Computed values

AgHgF₇ [Imma] by DFT (PBE) → heat of formation -0.96 eV atom⁻¹
BiBr [C2/m] by r2SCAN+rVV10 → heat of formation -0.53 eV atom⁻¹
Ba2MgPuO6 [Fm-3m] by r2SCAN meta-GGA → heat of formation -3.04 eV atom⁻¹ [lab value: formation enthalpy = -2995.8 kJ/mol, or -3.1049 eV/atom (single crystal, 298.15 K)]
Hf₃ZrBN₃ [Pm-3m] by r2SCAN meta-GGA → heat of formation -1.68 eV atom⁻¹
K₂Mn₅Cl₁₂ [C2/m] by r2SCAN+U+rVV10 → heat of formation -1.75 eV atom⁻¹
Dy₃GaO₆ [Cmc2₁] by DFT (PBE) → heat of formation -3.15 eV atom⁻¹
B₈P₇N [P3m1] by DFT (PBEsol) → heat of formation -0.38 eV atom⁻¹
ZrRhGe [P-62m] by r2SCAN meta-GGA → heat of formation -0.99 eV atom⁻¹
cubic Ba₂BiTaO₆ [Fm-3m] by r2SCANh → heat of formation -2.75 eV atom⁻¹
ordered Ba₀.₅Sr₀.₅TiO₃ [Pmm2] by r2SCAN meta-GGA → heat of formation -3.42 eV atom⁻¹
ordered W₀.₇₅Mo₀.₂₅ [Pm-3m] by PET-MAD-S 1.6 (machine-learned potential) → heat of formation 0.55 eV atom⁻¹
Na₂Fe₂O₅ [P4/nmm] by r2SCAN meta-GGA → heat of formation -1.54 eV atom⁻¹
CaZn₂O₃ [I4/mmm] by AM05 (remark: doubtful: it includes the strain energy of another functional's geometry) → heat of formation -2.01 eV atom⁻¹
Sr₃(CN₂)F₄ [Cmmm] by r2SCAN meta-GGA → heat of formation -2.85 eV atom⁻¹
Ce2Be10C7 [I4/mmm] by DFT (PBE) → heat of formation -0.19 eV atom⁻¹
TiTa₂Se₆ [P-31m] by optB86b-vdW → heat of formation -0.92 eV atom⁻¹
NbRh [P4/mmm] by DFT (PBEsol) → heat of formation -0.44 eV atom⁻¹
TiVSi [P4/nmm] by DFT (PBE) → heat of formation -0.67 eV atom⁻¹
Mn2FeSn [P21/m] by DFT (PBE) → heat of formation 0.11 eV atom⁻¹
HfNbC₂ [R-3m] by r2SCAN meta-GGA → heat of formation -0.94 eV atom⁻¹
HfNi₁₂Al₃ [P4/mmm] by DFT (PBE) → heat of formation -0.46 eV atom⁻¹
CaSnF₆ [R-3] by r2SCAN meta-GGA → heat of formation -3.32 eV atom⁻¹
BaCd₂In₂ [I4/mmm] by DFT (PBEsol) → heat of formation -0.36 eV atom⁻¹
K₂Fe₃CuAs₄ [Ibam] by r2SCAN+rVV10 → heat of formation -0.35 eV atom⁻¹
Ca₂Fe₂O₅ [Pmc2₁] by r2SCAN+U+rVV10 → heat of formation -2.44 eV atom⁻¹ [lab value: Ca2Fe2O5 (Pnma): formation enthalpy = -511.3 kcal/mol (298 K)]
MoRu₂Al [Fm-3m] by DFT (PBE) → heat of formation -0.32 eV atom⁻¹
NaAgSnO₃ [C2/m] by r2SCAN meta-GGA → heat of formation -1.41 eV atom⁻¹
Rb3VSe4 [I-43m] by r2SCAN+rVV10 → heat of formation -1.21 eV atom⁻¹
PrGaO₃ [Imma] by r2SCAN meta-GGA → heat of formation -2.90 eV atom⁻¹
Cs2RbAu3 [Immm] by r2SCAN meta-GGA → heat of formation -0.32 eV atom⁻¹
NO₂I [Pmmn] by r2SCAN+D4 → heat of formation -0.04 eV atom⁻¹
Lu₂Zr₂BS₃ [P-3m1] by DFT (PBE) → heat of formation -1.52 eV atom⁻¹